First-principles data

According to r2SCAN, cubic SrLaAuZn (No. 216) has a ratio of absorption cross-section to particle volume for a small sphere suspended in water at wavelengths of 400 to 700 nm of 37 μm²/μm³ and a ratio of absorption cross-section to particle volume for a small sphere suspended in water at wavelengths of 700 to 1350 nm of 7.4 μm²/μm³.
At the r2SCAN level, orthorhombic MgScHfS4 (No. 74) shows a ratio of absorption cross-section to particle volume for a small sphere suspended in water at wavelengths of 400 to 700 nm of 1.5 μm²/μm³ and a ratio of absorption cross-section to particle volume for a small sphere suspended in water at wavelengths of 700 to 1350 nm of 16 μm²/μm³.
At the r2SCAN level, tetragonal Mg2Pt5ZnB2 (No. 127) shows a ratio of absorption cross-section to particle volume for a small sphere suspended in water at wavelengths of 400 to 700 nm of 16 μm²/μm³ and a ratio of absorption cross-section to particle volume for a small sphere suspended in water at wavelengths of 700 to 1350 nm of 5.4 μm²/μm³.
According to r2SCAN, monoclinic V2FePt2 (No. 12) has a ratio of absorption cross-section to particle volume for a small sphere suspended in water at wavelengths of 400 to 700 nm of 11 μm²/μm³ and a ratio of absorption cross-section to particle volume for a small sphere suspended in water at wavelengths of 700 to 1350 nm of 3.8 μm²/μm³.
According to r2SCAN, orthorhombic TiIr2Ga2 (No. 59) has a ratio of absorption cross-section to particle volume for a small sphere suspended in water at wavelengths of 400 to 700 nm of 11 μm²/μm³ and a ratio of absorption cross-section to particle volume for a small sphere suspended in water at wavelengths of 700 to 1350 nm of 4.9 μm²/μm³.
According to r2SCAN, tetragonal Sr5GeSi2 (No. 140) has a ratio of absorption cross-section to particle volume for a small sphere suspended in water at wavelengths of 400 to 700 nm of 14 μm²/μm³ and a ratio of absorption cross-section to particle volume for a small sphere suspended in water at wavelengths of 700 to 1350 nm of 3.9 μm²/μm³.
According to r2SCAN, hexagonal BaY2Zn6 (No. 191) has a ratio of absorption cross-section to particle volume for a small sphere suspended in water at wavelengths of 400 to 700 nm of 27 μm²/μm³ and a ratio of absorption cross-section to particle volume for a small sphere suspended in water at wavelengths of 700 to 1350 nm of 5.1 μm²/μm³.
According to r2SCAN, rhombohedral V2ZnC (No. 160) has a ratio of absorption cross-section to particle volume for a small sphere suspended in water at wavelengths of 400 to 700 nm of 14 μm²/μm³ and a ratio of absorption cross-section to particle volume for a small sphere suspended in water at wavelengths of 700 to 1350 nm of 4.8 μm²/μm³.
At the r2SCAN level, cubic Zr6ZnSn (No. 200) shows a ratio of absorption cross-section to particle volume for a small sphere suspended in water at wavelengths of 400 to 700 nm of 17 μm²/μm³ and a ratio of absorption cross-section to particle volume for a small sphere suspended in water at wavelengths of 700 to 1350 nm of 3.8 μm²/μm³.
At the r2SCAN level, NbW6Mo (P4/mmm) shows a ratio of absorption cross-section to particle volume for a small sphere suspended in water at wavelengths of 400 to 700 nm of 11 μm²/μm³ and a ratio of absorption cross-section to particle volume for a small sphere suspended in water at wavelengths of 700 to 1350 nm of 4.6 μm²/μm³.
At the r2SCAN level, Ti2RuCu (P4/mmm) shows a ratio of absorption cross-section to particle volume for a small sphere suspended in water at wavelengths of 400 to 700 nm of 11 μm²/μm³ and a ratio of absorption cross-section to particle volume for a small sphere suspended in water at wavelengths of 700 to 1350 nm of 5.1 μm²/μm³.
According to r2SCAN, tetragonal Y2MgGeC (No. 123) has a ratio of absorption cross-section to particle volume for a small sphere suspended in water at wavelengths of 400 to 700 nm of 13 μm²/μm³ and a ratio of absorption cross-section to particle volume for a small sphere suspended in water at wavelengths of 700 to 1350 nm of 4.9 μm²/μm³.